DFT results

Within r²SCAN, Sc₆Se₂S(10-4) [P2₁/c] (Se termination above Sc) is found to have a change in distance of the outermost Se atoms from the slab midplane on relaxation of 0.06 Å.

Within r²SCAN, CaAg₂Sb₂ [Cmcm] is found to have a spectral extent of optical hyperbolicity of 0.00 eV and an average interband dielectric loss factor ε″ over the 800–2500 nm band of 22.

Within HSE06, Na₂LiMnCl₆ [P1] is found to have a largest sphere-integrated Mn moment magnitude of 3.76 μB.

YBiO₄ [I4₁/amd] was studied in r²SCAN, where its electron effective mass m* equals 0.29 m₀.

Within r²SCAN, Fr₂ZnFe(CN)₆ [Fm-3m] is found to have an EFG asymmetry (N) of 0.00, a N NQCC (absolute value) of 2.73 MHz and a highest N NQR frequency of 2.05 MHz.

Hole transport in BaBiO(AsO₄) [P-1] was studied in HSE06 + spin-orbit coupling, where its thermoelectric power (TEP) at 900 K with doping of 1e+18 per cubic centimetre equals 737 μV K⁻¹, its thermoelectric power (TEP) at 900 K with doping of 1e+19 per cubic centimetre equals 539 μV K⁻¹, its thermoelectric power (TEP) at 900 K with doping of 1e+20 per cubic centimetre equals 341 μV K⁻¹ and its thermoelectric power (TEP) at 900 K with doping of 1e+21 per cubic centimetre equals 150 μV K⁻¹.

Within r²SCAN, Ti2MnPt [P4/mmm] is found to have a bulk resistivity at room temperature of 26 μΩ·cm.

Within r²SCAN+rVV10, rhombohedral LiCoO₂(10-14) on a defect chalcopyrite ZnIn₂Te₄(100) substrate is found to have a work of separation (WoS) of 0.277 J/m², a shortest interatomic distance across the interface of 2.73 Å and a dipole potential step across the interface of 0.146 eV.

Within r²SCAN+rVV10, Ge₂Bi₂S₅ [P-3m1] is found to have a hole eff. mass (directional harmonic avg.) of 0.371 m₀.

Within HSE06, Mn₂H₂I₇ [P1] is found to have a calculated VBM–CBM gap of 0.2 eV.

Sc₂HfPt₉ [P4/mmm] was studied in r²SCAN (remark: metallic, and in good metals electrons carry most of the heat), where its bulk-to-shear modulus ratio equals 2.24, its longitudinal wave velocity equals 4.54 km/s, its transverse speed of sound equals 2.40 km/s, its average sound speed v_avg equals 2.68 km/s, its Debye temperature equals 318 K and its minimum lattice thermal conductivity equals 0.82 W/(m K).

Within r²SCAN+rVV10, a-(Ta₂O₅)₀.₅₀₉(Nb₂O₅)₀.₂₄₆(HfO₂)₀.₂₄₆ (remark: a learned potential made the glass) is found to have a mass density (ρ) of 6.70 g/cm³.